First-principles data

## MgIrP (magnesium iridium phosphide) (Pnma)
r2SCAN meta-GGA results
theoretical band gap: 0.0 eV

## BeCrN2 (beryllium chromium nitride) (R3m)
DFT (PBEsol) results
theoretical band gap: 0.5 eV

## Ag-Zn-Al compound Ag3Zn4Al4 (P-1), (100) face, 9.4 Å film
HSE06 hybrid DFT results
theoretical band gap: 0.0 eV

## LiGdNiGe (lithium gadolinium nickel germanide) (F-43m)
HSE06 hybrid DFT results
theoretical band gap: 0.8 eV

## KCu2TcBr8 (P-1)
HSE06 hybrid DFT results
theoretical band gap: 0.9 eV

## C8H24InPSi2 (P-1)
HSE06 hybrid DFT results
theoretical band gap: 5.0 eV

## Ba3NF3 (P21/m)
HSE06 hybrid DFT results
theoretical band gap: 2.3 eV

## FeZnRbCs5O5 (Cm)
HSE06 hybrid DFT results
theoretical band gap: 2.2 eV

## CoV2S6 (cobalt vanadium sulfide) (C2/m)
r2SCAN+rVV10 results
theoretical band gap: 0.0 eV

## La-Mn-Ga compound LaMn4Ga8 (I4/mmm)
r2SCAN meta-GGA results
theoretical band gap: 0.0 eV

## LiB15 (lithium boride) (Imma)
HSE06 hybrid DFT results
theoretical band gap: 0.2 eV

## Ta-Zn-Al compound TaZnAl2 (I-4m2), on the lattice of WZnAl2
mBEEF results
theoretical band gap: 0.0 eV

## Mg2LaPt2 (I4/mmm)
HSE06 hybrid DFT results
theoretical band gap: 0.0 eV

## InAlSe3 (indium aluminum selenide) (Cmc2_1), -1.5% biaxial strain in the (010) plane
DD-RSH-CAM results
theoretical band gap: 2.6 eV

## ordered PbGe1.5Si1.5 (Pm)
HSE06 hybrid DFT results
theoretical band gap: 0.0 eV

## PtU2S4 (platinum uranium sulfide) (Fdd2)
HSE06 hybrid DFT results
theoretical band gap: 1.5 eV